First-principles data

1. YCuSi [P63/mmc]: LDA mass per unit volume 5.70 g cm⁻³, electronic DOS g(E_F) 0.45 per eV per atom
2. BaGe2 [P4332]: r2SCAN mass per unit volume 5.60 g cm⁻³, energy above the lowest-energy combination of other phases 50 meV per atom, cohesive energy (E_coh) 3.85 eV atom⁻¹ [measured: BaGe2 (orthorhombic BaSi2 type, Pnma): density 5.14 g/cm³]
3. Mo3Tc [Fm-3m]: r2SCAN mass per unit volume 10.46 g cm⁻³, energy above the lowest-energy combination of other phases 40 meV per atom, cohesive energy (E_coh) 5.75 eV atom⁻¹, electronic DOS g(E_F) 1.01 per eV per atom
4. Sc2CBrCl [P3m1]: r²SCAN+rVV10 mass per unit volume 3.80 g cm⁻³, energy above the lowest-energy combination of other phases 3 meV per atom, cohesive energy (E_coh) 5.49 eV atom⁻¹
5. CdCrO3(SO4) [P-1]: r2SCAN mass per unit volume 3.28 g cm⁻³, cohesive energy (E_coh) 4.30 eV atom⁻¹
6. KCdCl3 [Pnma]: r²SCAN+rVV10 mass per unit volume 3.42 g cm⁻³, energy above the lowest-energy combination of other phases -29 meV per atom, cohesive energy (E_coh) 3.06 eV atom⁻¹ [measured: density 3.33 g/cm³ (E24)]
7. NaCaNiH6 [F-43m]: r2SCAN mass per unit volume 2.54 g cm⁻³, cohesive energy (E_coh) 2.80 eV atom⁻¹, electronic DOS g(E_F) 0.16 per eV per atom
8. Hg2TaOF5 [P1]: r²SCAN+D4 mass per unit volume 7.50 g cm⁻³, energy above the lowest-energy combination of other phases -29 meV per atom
9. Th3NiSi [Pmc21]: r2SCAN mass per unit volume 10.51 g cm⁻³, cohesive energy (E_coh) 5.85 eV atom⁻¹, electronic DOS g(E_F) 0.926 per eV per atom
10. U5P2S3 [R-3m]: r2SCAN mass per unit volume 10.08 g cm⁻³, energy above the lowest-energy combination of other phases 4 meV per atom, cohesive energy (E_coh) 5.91 eV atom⁻¹, electronic DOS g(E_F) 0.75 per eV per atom
11. Li4NiN2 [Immm]: r2SCAN mass per unit volume 2.21 g cm⁻³, cohesive energy (E_coh) 3.35 eV atom⁻¹
12. ScCo4Si2 [P42/mnm]: r2SCAN mass per unit volume 6.35 g cm⁻³, energy above the lowest-energy combination of other phases 60 meV per atom, cohesive energy (E_coh) 5.06 eV atom⁻¹, electronic DOS g(E_F) 0.66 per eV per atom
13. In2Se3 [C2/m]: r2SCAN mass per unit volume 5.37 g cm⁻³, energy above the lowest-energy combination of other phases 24 meV per atom, cohesive energy (E_coh) 3.14 eV atom⁻¹ [measured: In2Se3 (P63/mmc): density 5.67 g/cm³; In2Se3 (phase not stated): cohesive energy 3.05 eV per atom (heats of formation)]
14. CaRe2Si2 [I4/mmm]: r2SCAN mass per unit volume 9.01 g cm⁻³, cohesive energy (E_coh) 5.64 eV atom⁻¹, electronic DOS g(E_F) 0.57 per eV per atom
15. Pb5Mg2Te2I10 [P-3m1]: r²SCAN+rVV10 mass per unit volume 5.97 g cm⁻³, energy above the lowest-energy combination of other phases 25 meV per atom, cohesive energy (E_coh) 2.85 eV atom⁻¹
16. Sr3Pb3Fe2O12 [R3]: r²SCAN+U mass per unit volume 7.29 g cm⁻³, energy above the lowest-energy combination of other phases 61 meV per atom
17. Sr2OI2 [Ibam]: r2SCAN mass per unit volume 4.60 g cm⁻³, energy above the lowest-energy combination of other phases -18 meV per atom, cohesive energy (E_coh) 4.19 eV atom⁻¹
18. TiMn2N [P4/nmm]: r²SCAN+rVV10 mass per unit volume 6.20 g cm⁻³, energy above the lowest-energy combination of other phases 49 meV per atom, cohesive energy (E_coh) 5.12 eV atom⁻¹, electronic DOS g(E_F) 0.53 per eV per atom
19. 1T-TiSe2 [P-3m1]: PBEsol mass per unit volume 5.49 g cm⁻³, electronic DOS g(E_F) 0.33 per eV per atom [measured: density 5.26 g/cm³ (hexagonal)]
20. ZnMo6S8 [P1]: r2SCAN mass per unit volume 5.40 g cm⁻³, cohesive energy (E_coh) 4.72 eV atom⁻¹, electronic DOS g(E_F) 0.587 per eV per atom
21. Al2SiS [Pna21]: r2SCAN mass per unit volume 2.19 g cm⁻³, cohesive energy (E_coh) 4.14 eV atom⁻¹
22. Ca3AsBr3 [Pm-3m]: r²SCAN+rVV10 mass per unit volume 3.54 g cm⁻³, energy above the lowest-energy combination of other phases -13 meV per atom, cohesive energy (E_coh) 4.07 eV atom⁻¹
23. Sc3BeAl3Ge2 [P-62m]: r2SCAN mass per unit volume 4.05 g cm⁻³, energy above the lowest-energy combination of other phases 17 meV per atom, cohesive energy (E_coh) 4.44 eV atom⁻¹, electronic DOS g(E_F) 0.38 per eV per atom
24. double perovskite Ca3OsO6: r2SCAN mass per unit volume 5.30 g cm⁻³, energy above the lowest-energy combination of other phases -55 meV per atom, cohesive energy (E_coh) 5.65 eV atom⁻¹
25. SCl2 [P212121]: r²SCAN+D4 mass per unit volume 2.19 g cm⁻³, energy above the lowest-energy combination of other phases 60 meV per atom
26. Fe4B6O13 [I-42m]: r²SCAN+U mass per unit volume 3.85 g cm⁻³, energy above the lowest-energy combination of other phases -18 meV per atom
27. LuRh3 [Pm-3m]: r²SCAN+rVV10 mass per unit volume 12.97 g cm⁻³, energy above the lowest-energy combination of other phases 7 meV per atom, cohesive energy (E_coh) 6.10 eV atom⁻¹, electronic DOS g(E_F) 0.90 per eV per atom
28. TlAs2O6 [P-31m]: r2SCAN mass per unit volume 6.75 g cm⁻³, cohesive energy (E_coh) 3.94 eV atom⁻¹, electronic DOS g(E_F) 0.229 per eV per atom
29. Li5Cd3 [P63/mcm]: r²SCAN+rVV10 mass per unit volume 4.03 g cm⁻³, energy above the lowest-energy combination of other phases 71 meV per atom, cohesive energy (E_coh) 1.65 eV atom⁻¹, electronic DOS g(E_F) 0.39 per eV per atom
30. Sc2CSb [P63/mmc]: r2SCAN mass per unit volume 5.16 g cm⁻³, cohesive energy (E_coh) 5.43 eV atom⁻¹, electronic DOS g(E_F) 0.266 per eV per atom
31. ZrICl [P-6m2]: vdW-DF-cx mass per unit volume 5.49 g cm⁻³, energy above the lowest-energy combination of other phases 70 meV per atom
32. CsTaS5 [P21]: r²SCAN+rVV10 mass per unit volume 4.09 g cm⁻³, cohesive energy (E_coh) 4.40 eV atom⁻¹